crystal & symmetry & system & theory & remark & result \\
\hline
Sc4Mg3Cu & P4/mmm & - & DFT-r2SCAN & - & reflectivity for light of wavelength 450 nm 51 %; reflectivity for light of wavelength 550 nm 54 %; reflectivity for light of wavelength 633 nm 57 %; reflectivity for light of wavelength 650 nm 58 % \\
trimanganese carbide (Mn$_3$C) & Pnma & - & DFT-r2SCAN & - & slope of ln(magnetic moment) vs. ln(volume) 1.22; bulk modulus B 112 GPa \\
KCu$_2$AsS$_3$ & P$\bar{1}$ & - & r²SCAN shifted to the HSE06 gap & - & index of refraction at 589 nm for light polarized almost perpendicular to the ac-plane 2.72; refractive index at 589 nm at 33° to the c axis 3.19; RI at 589 nm (vibration direction 34° from a) 3.26 \\
Ag2SiTe2Se & Cmc21 & - & r²SCAN+rVV10 & - & electron m* (∥ c) 0.090 m0; effective electron mass in the a direction 0.21 m0; b-axis electron effective mass 0.24 m0 \\
cubic BP (110) with a zinc-blende BN (110) overlayer & - & - & r²SCAN+rVV10 & - & ideal work of separation 1.22 J/m2; smallest cross-interface atomic separation 1.56 Å; interface dipole -0.24 eV \\
TcRu$_3$ & P6$_3$/mmc & - & DFT-r2SCAN & - & free-carrier plasma energy without interband screening 6.48 eV; lowest principal unscreened plasma frequency 6.12 eV; lowest volume plasmon energy E$_p$ 10.79 eV; solar energy absorption of an opaque layer 30 %; visible transmittance T$_{vis}$ at a film thickness of 10 nm 5 %; hyperbolic window width 0.00 eV \\
MnGaGe & P4/nmm & - & PBEsol+DMFT & - & max. long-lived d moment (PM state) 2.486 μ_B; maximum instantaneous local moment of a d shell 2.949 μ_B \\
KSmO$_2$ & R$\bar{3}$m & oxygen vacancy (V$_{O}$) & the study of a defect (r²SCAN, against HSE06's band edges) & - & O vacancy formation energy under O-poor conditions with the Fermi level at mid-gap 0.72 eV \\
NH$_4$CsF$_2$ & Pnma & - & DFT-r2SCAN & - & root-mean-square displacement of hydrogen atoms along a at 298 K 0.211 Å; root-mean-square displacement of hydrogen atoms along b at 298 K 0.196 Å; rms displacement of H along c at 298 K 0.215 Å; root-mean-square displacement of fluorine atoms along a at 298 K 0.211 Å; root-mean-square displacement of fluorine atoms along b at 298 K 0.181 Å; rms displacement of F along c at 298 K 0.187 Å \\
reidite (zirconium silicate) & - & chlorine-on-oxygen substitution (Cl$_{O}$) & r²SCAN with HSE06 band edges & further charges may be stable & ZPL energy for hole capture by the 0 charge state 4.96 eV; E$_{rel}$ (h⁺ capture at q = 0) 0.76 eV; avg. phonon energy (h⁺ capture at q = 0) 81 meV; Huang–Rhys factor (lower bound) for hole capture in the 0 charge state 9.4; classical activation barrier to radiationless hole capture at a centre of charge 0 5.81 eV; E$_{em}$ (radiative h⁺ capture, initial charge 0) 4.20 eV \\
Re4Ge2Si5 & P-4c2 & - & DFT-HSE06 & - & computed electronic band gap 1.22 eV \\
CuGaSiSe$_4$ & I$\bar{4}$ & - & DFT-HSE06 & - & atomic volume 23.6 Å³/atom \\